## ZrTi2Al4 [I4/mmm, no. 139], (101) surface, top layer 2 Al, then Ti
r2SCAN results
Δz of surface Al (positive away from the slab center): -0.09 Å

## SrBi2B4O10 [P-1, no. 2], (001) surface, top layer O, then O and BiO
r2SCAN results
Δz of surface O (positive away from the slab center): -0.41 Å